DFT results

FeIrBr₆ (P3̄1c, #163), Ir-193 Mossbauer data by r2SCAN+rVV10 → Ir Mössbauer isomer shift with respect to iridium metal -1.82 mm/s
NbCoIrAl (F4̄3m, #216), Ir-193 Mossbauer data by r2SCAN → Ir Mössbauer isomer shift with respect to iridium metal 1.20 mm/s, Ir Mössbauer ΔEQ 0.00 mm/s
Fr₃IrF₆ (C2/m, #12), Ir-193 Mossbauer data by r2SCAN → Ir Mössbauer isomer shift with respect to iridium metal -3.10 mm/s
C₇H₁₉Cl₂IrOP₂ (Pc, #7), Ir-193 Mossbauer data by r2SCAN+rVV10 → Ir Mössbauer isomer shift with respect to iridium metal 0.58 mm/s
Ir2ZnB (Cmcm), 193Ir Mössbauer spectrum by r2SCAN → Ir Mössbauer isomer shift with respect to iridium metal -0.79 mm/s
Rh₂Ir (Immm, #71), Ir-193 Mossbauer data by r2SCAN → Ir Mössbauer isomer shift with respect to iridium metal 0.62 mm/s
Ir₂ZrIn (Pmmm, #47), Ir-193 Mossbauer data by r2SCAN → Ir Mössbauer isomer shift with respect to iridium metal 0.15 mm/s
Sc₅Ir₂Au₂ (Cmce, #64), Ir-193 Mossbauer data by r2SCAN → Ir Mössbauer isomer shift with respect to iridium metal 2.48 mm/s
Ni4IrSn (C2/m), 193Ir Mössbauer spectrum by r2SCAN → Ir Mössbauer isomer shift with respect to iridium metal 0.26 mm/s
CaPdIrO₆ (P3̄1c, #163), Ir-193 Mossbauer data by r2SCAN → Ir Mössbauer isomer shift with respect to iridium metal 0.88 mm/s
Mg8IrBi2 (C2/m), 193Ir Mössbauer spectrum by r2SCAN → Ir Mössbauer isomer shift with respect to iridium metal 0.39 mm/s
HfIr₂Pd (P4/mmm, #123), Ir-193 Mossbauer data by r2SCAN → Ir Mössbauer isomer shift with respect to iridium metal 0.50 mm/s